1. tetragonal BCaFe (space group P4/nmm): r2SCAN+rVV10 electric field gradient Vzz at B 1.27 ×10²¹ V/m², ηQ(B) 0.00, unsigned quadrupole coupling constant (QCC) of B 1.25 MHz, highest nuclear quadrupole resonance frequency of boron 0.624 MHz
2. YNiO3 (space group P63cm): r2SCAN+U electric field gradient Vzz at Ni -7.13 ×10²¹ V/m², ηQ(Ni) 0.07, unsigned quadrupole coupling constant (QCC) of Ni 27.9 MHz, highest nuclear quadrupole resonance frequency of nickel 14.0 MHz
3. hexagonal Ni₃SrZn₂ (space group P6/mmm): DFT-r2SCAN electric field gradient Vzz at Sr 4.04 ×10²¹ V/m², ηQ(Sr) 0.00, unsigned quadrupole coupling constant (QCC) of Sr 29.8 MHz, highest nuclear quadrupole resonance frequency of strontium 4.96 MHz, electric field gradient Vzz at Ni -2.66 ×10²¹ V/m², ηQ(Ni) 0.33
4. Y6PtAs2Te3 (space group C2/m): r2SCAN+rVV10 electric field gradient Vzz at As 0.98 ×10²¹ V/m², ηQ(As) 0.53, unsigned quadrupole coupling constant (QCC) of As 7.35 MHz, highest nuclear quadrupole resonance frequency of arsenic 3.85 MHz
5. BaAu2Sb2 (space group P21/m): r2SCAN+rVV10 electric field gradient Vzz at Ba 1.73 ×10²¹ V/m², ηQ(Ba) 0.57, unsigned quadrupole coupling constant (QCC) of Ba 9.85 MHz, highest nuclear quadrupole resonance frequency of barium 5.18 MHz
6. monoclinic Ag₂Ba₂Pd (space group C2/m): DFT-r2SCAN electric field gradient Vzz at Pd 7.62 ×10²¹ V/m², ηQ(Pd) 0.50, unsigned quadrupole coupling constant (QCC) of Pd 122 MHz, highest nuclear quadrupole resonance frequency of palladium 34.9 MHz
7. monoclinic C₃Cr₄Ti₂Zn₃ (space group C2/c): DFT-r2SCAN electric field gradient Vzz at Ti 2.24 ×10²¹ V/m², ηQ(Ti) 0.16, unsigned quadrupole coupling constant (QCC) of Ti 13.4 MHz, highest nuclear quadrupole resonance frequency of titanium 2.86 MHz
8. rhombohedral Br₈HgK₃Tl₃ (space group R-3m): r2SCAN+rVV10 electric field gradient Vzz at K 0.88 ×10²¹ V/m², ηQ(K) 0.55, unsigned quadrupole coupling constant (QCC) of K 1.29 MHz, highest nuclear quadrupole resonance frequency of potassium 0.675 MHz, electric field gradient Vzz at Tl 5.10 ×10²¹ V/m², ηQ(Tl) 0.70
9. hexagonal Ir₂Sn₂Zn₃ (space group P6₃/mmc): DFT-r2SCAN electric field gradient Vzz at Sn -2.79 ×10²¹ V/m², ηQ(Sn) 0.00
10. monoclinic Ca₃Pd₄Sn₂ (space group C2/m): DFT-r2SCAN electric field gradient Vzz at Sn 13.9 ×10²¹ V/m², ηQ(Sn) 0.20
11. triclinic LiC₅H₃O₄N₂·H₂O (space group P1): r2SCAN+rVV10 electric field gradient Vzz at Li 0.081 ×10²¹ V/m², ηQ(Li) 0.96, unsigned quadrupole coupling constant (QCC) of Li 0.078 MHz, highest nuclear quadrupole resonance frequency of lithium 0.045 MHz
12. monoclinic C₃Cr₂Ga₃V₄ (space group C2/c): DFT-r2SCAN electric field gradient Vzz at Cr 0.48 ×10²¹ V/m², ηQ(Cr) 0.87, unsigned quadrupole coupling constant (QCC) of Cr 1.76 MHz, highest nuclear quadrupole resonance frequency of chromium 0.985 MHz
13. cubic Co₅GaS₈ (space group F-43m): DFT-r2SCAN electric field gradient Vzz at Ga 0.36 ×10²¹ V/m², ηQ(Ga) 0.00, unsigned quadrupole coupling constant (QCC) of Ga 1.50 MHz, highest nuclear quadrupole resonance frequency of gallium 0.750 MHz
14. CsIn5Br6 (space group C2/m): r2SCAN+rVV10 electric field gradient Vzz at Cs -6.71 ×10²¹ V/m², ηQ(Cs) 0.51, unsigned quadrupole coupling constant (QCC) of Cs 0.557 MHz, highest nuclear quadrupole resonance frequency of cesium 0.116 MHz
15. tetragonal CrLaO₄Sr (space group I4mm): r2SCAN+U electric field gradient Vzz at Sr -4.35 ×10²¹ V/m², ηQ(Sr) 0.00, unsigned quadrupole coupling constant (QCC) of Sr 32.0 MHz, highest nuclear quadrupole resonance frequency of strontium 5.34 MHz, electric field gradient Vzz at La -13.2 ×10²¹ V/m², ηQ(La) 0.00
16. tetragonal B₂CuRu₅Ta₂ (space group P4/mbm): DFT-r2SCAN electric field gradient Vzz at Ta 10.5 ×10²¹ V/m², ηQ(Ta) 0.33, unsigned quadrupole coupling constant (QCC) of Ta 806 MHz, highest nuclear quadrupole resonance frequency of tantalum 171 MHz, electric field gradient Vzz at Cu 0.40 ×10²¹ V/m², ηQ(Cu) 0.00
17. tetragonal Ca₂Ge₄Ir₃Pd (space group P-4m2): DFT-r2SCAN electric field gradient Vzz at Ca 1.39 ×10²¹ V/m², ηQ(Ca) 0.31, unsigned quadrupole coupling constant (QCC) of Ca 1.37 MHz, highest nuclear quadrupole resonance frequency of calcium 0.290 MHz, electric field gradient Vzz at Pd 6.17 ×10²¹ V/m², ηQ(Pd) 0.00
18. Hf5O2N5 (space group C2/m): DFT-r2SCAN electric field gradient Vzz at O -2.46 ×10²¹ V/m², ηQ(O) 0.62, unsigned quadrupole coupling constant (QCC) of O 1.52 MHz, highest nuclear quadrupole resonance frequency of oxygen 0.429 MHz
19. La2CoAgN (space group P4/mmm): DFT-r2SCAN electric field gradient Vzz at La -23.6 ×10²¹ V/m², ηQ(La) 0.12, unsigned quadrupole coupling constant (QCC) of La 118 MHz, highest nuclear quadrupole resonance frequency of lanthanum 25.2 MHz, electric field gradient Vzz at Co -7.18 ×10²¹ V/m², ηQ(Co) 0.15
20. monoclinic Ag₃Au₆Zn (space group P2₁/m): DFT-r2SCAN electric field gradient Vzz at Zn -1.83 ×10²¹ V/m², ηQ(Zn) 0.52, unsigned quadrupole coupling constant (QCC) of Zn 5.40 MHz, highest nuclear quadrupole resonance frequency of zinc 1.55 MHz
21. monoclinic Br₄Cl₂HfRb₂ (space group C2/m): r2SCAN+rVV10 electric field gradient Vzz at Cl 4.65 ×10²¹ V/m², ηQ(Cl) 0.12, unsigned quadrupole coupling constant (QCC) of Cl 9.18 MHz, highest nuclear quadrupole resonance frequency of chlorine 4.60 MHz
22. monoclinic MnTe₄Ti₂ (space group C2/m): DFT-r2SCAN electric field gradient Vzz at Mn -1.91 ×10²¹ V/m², ηQ(Mn) 0.59, unsigned quadrupole coupling constant (QCC) of Mn 15.3 MHz, highest nuclear quadrupole resonance frequency of manganese 4.33 MHz, electric field gradient Vzz at Ti -2.66 ×10²¹ V/m², ηQ(Ti) 0.06
23. monoclinic Br₂Cu₂IK (space group P2₁/m): r2SCAN+rVV10 electric field gradient Vzz at K 0.86 ×10²¹ V/m², ηQ(K) 0.36, unsigned quadrupole coupling constant (QCC) of K 1.25 MHz, highest nuclear quadrupole resonance frequency of potassium 0.638 MHz, electric field gradient Vzz at Cu 1.93 ×10²¹ V/m², ηQ(Cu) 0.62
24. monoclinic CaLi₂Se₄U (space group P2/m): DFT-r2SCAN electric field gradient Vzz at Ca 0.63 ×10²¹ V/m², ηQ(Ca) 0.45, unsigned quadrupole coupling constant (QCC) of Ca 0.626 MHz, highest nuclear quadrupole resonance frequency of calcium 0.131 MHz
25. cubic C₃K₅N₆ (space group Im-3m): DFT-r2SCAN electric field gradient Vzz at C -3.95 ×10²¹ V/m², ηQ(C) 0.00, electric field gradient Vzz at N -0.06 ×10²¹ V/m², ηQ(N) 0.00, unsigned quadrupole coupling constant (QCC) of N 0.031 MHz, highest nuclear quadrupole resonance frequency of nitrogen 0.023 MHz
26. alluaudite-type Fe₂MnNaO₁₂P₃: r2SCAN+U electric field gradient Vzz at Na 1.72 ×10²¹ V/m², ηQ(Na) 0.25, unsigned quadrupole coupling constant (QCC) of Na 4.33 MHz, highest nuclear quadrupole resonance frequency of sodium 2.19 MHz, electric field gradient Vzz at Mn -2.95 ×10²¹ V/m², ηQ(Mn) 0.82
27. AgBiPdSe3 (space group P212121): r2SCAN+rVV10 electric field gradient Vzz at Ag -5.05 ×10²¹ V/m², ηQ(Ag) 0.69, electric field gradient Vzz at Bi -18.5 ×10²¹ V/m², ηQ(Bi) 0.81, unsigned quadrupole coupling constant (QCC) of Bi 189 MHz, highest nuclear quadrupole resonance frequency of bismuth 29.8 MHz
28. trigonal F₆IrTl₂ (space group P-3m1): DFT-r2SCAN electric field gradient Vzz at Tl 1.66 ×10²¹ V/m², ηQ(Tl) 0.00, electric field gradient Vzz at F 16.3 ×10²¹ V/m², ηQ(F) 0.17
29. orthorhombic CdCsF₆Ga (space group Imma): DFT-r2SCAN electric field gradient Vzz at Ga 4.71 ×10²¹ V/m², ηQ(Ga) 0.03, unsigned quadrupole coupling constant (QCC) of Ga 19.5 MHz, highest nuclear quadrupole resonance frequency of gallium 9.75 MHz
30. monoclinic BF₃OSr (space group P2₁/c): DFT-r2SCAN electric field gradient Vzz at Sr 5.73 ×10²¹ V/m², ηQ(Sr) 0.45, unsigned quadrupole coupling constant (QCC) of Sr 42.3 MHz, highest nuclear quadrupole resonance frequency of strontium 6.93 MHz, electric field gradient Vzz at B -1.10 ×10²¹ V/m², ηQ(B) 0.79
31. triclinic CoLa₂ (space group P-1): DFT-r2SCAN electric field gradient Vzz at Co 10.5 ×10²¹ V/m², ηQ(Co) 0.43, unsigned quadrupole coupling constant (QCC) of Co 107 MHz, highest nuclear quadrupole resonance frequency of cobalt 22.5 MHz
32. V6RuIr (space group Amm2): DFT-r2SCAN electric field gradient Vzz at Ru -4.40 ×10²¹ V/m², ηQ(Ru) 0.11, unsigned quadrupole coupling constant (QCC) of Ru 49.0 MHz, highest nuclear quadrupole resonance frequency of ruthenium 14.6 MHz